Task: estimate the r2SCAN+U result for Co2BiBP2O10 [P2_1/m, No. 11] (for T = 600 K).
Answer: κL,a 1.9 W/m·K, LTC along the b-axis 2.0 W/m·K and lattice thermal conductivity along the c axis 2.0 W/m·K

Q: What does r2SCAN with HSE06 band edges give for O vacancy in SrTiSiO5 [C2/c] (site 8f at 0.19 0.43 0.9, in the growth that favours it most) (remark: further charges may be stable)?
A: The formation energy (EF = Eg/2) is -2.40 eV.

Q: What does r²SCAN give for InMg2H [P4/nmm, No. 129] (spin-orbit: if heavy)?
A: The ρel-ph (T = 300 K, lowest-resistivity direction) is 8.08 micro-ohm cm, the electrical resistivity anisotropy ratio (max/min) is 4.00, the r2SCAN Ziman electron-phonon resistivity at 77 K, SOC-corrected where applicable is 2.04 micro-ohm cm, the d ln ρe-ph/dT at room temperature (r2SCAN, SOC-corrected where applicable) is 0.362 % per K, the Drude relaxation time at room temperature (r2SCAN, with any spin-orbit correction) is 9.8 fs and the unscreened free-carrier plasma energy (r2SCAN meta-GGA, any SOC correction included) is 6.80 eV.

Q: What does r²SCAN give for Hf3Zr3CoSb2 [P-62m]?
A: The bulk modulus K is 128 GPa.

Q: What does r²SCAN give for ThP4O12 [P-1, No. 2]?
A: The O 2p orbital occupancy per atom is 4.9 and the normalized first moment of the occupied O 2p projected density of states about the VBM is -2.76 eV.

Q: What does MVS give for the (11-20) surface of Pb3Sn2Se5 [R-3m] (6.4 Å film)?
A: The surface electron affinity χ is 4.0 eV.

Task: estimate the r²SCAN result for PbB2S4 [P21/c].
Answer: nearest-neighbour bond length d(B–S) 1.90 angstrom and nearest-neighbour bond length d(Pb–S) 2.84 angstrom

Q: What does r2SCAN+rVV10 give for Sn5SrTe6 [C2/m, No. 12]?
A: The E_above_hull is 29 meV per atom, the cohesion energy is 3.41 eV atom⁻¹, the density ρ is 6.10 g cm⁻³ and the formation enthalpy with spin-orbit coupling is -0.533 eV atom⁻¹.

Q: What does PBEsol give for a (100) slab of Ni2CoMoSi5 [Imm2, No. 44] (thickness t = 3.8 Å)?
A: The surface energy per unit area is 1.8 J/m2.

Task: estimate the PET-OMAD-S (machine-learned potential) result for NbMo2 [Cmmm].
Answer: bulk modulus K 221 GPa

Task: estimate the r2SCAN+U result for a (110) slab of cubic FeKRb2F6 (2 F termination above Rb2KFeF2, from the bulk band edges).
Answer: surface ionization potential (IP) 7.2 eV

Q: What does r2SCAN+rVV10 give for BiBa5SbO2 [P4/mmm, No. 123]?
A: The hole effective mass in the ab plane is 0.27 m_0 and the m*h,∥c is 0.53 m_0.

Task: estimate the r2SCAN with HSE06 band edges result for C on O's site in P2Te2O9 [Cc] (site 4a at 0.07 0.09 0.17) (remark: further charges may be stable).
Answer: acceptor level (0/1-) above Ev 2.52 eV, acceptor level (0/1-) below Ec 2.55 eV, double acceptor level (1-/2-) above Ev 2.71 eV and double acceptor level (1-/2-) below Ec 2.36 eV

Q: What does HSE06 give for PbSnSe2 [Pmc2_1, No. 26] (remark: doubtful: it includes the strain energy of another functional's geometry)?
A: The energy relative to the composition-weighted average of SnSe and PbSe in their Pnma forms is 26.96 meV per atom.

Q: What does PBEsol give for LuInRb2S4 [P2/m, No. 10] (with the lattice vectors of Rb2InScS4)?
A: The softest optical mode frequency at q = 0 (negative if unstable) is 55.55 1/cm, the average electronic part of the relative permittivity is 5.610 and the long-wavelength refractive index n∞ averaged over polarisation directions is 2.369.

Q: What does r2SCAN+rVV10 give for an electron trapped by its own lattice distortion in 3R-WSe2 (remark: no self-trapped carrier was found)?
A: The energy gain of the trapped state over the delocalized state is 0.00 eV.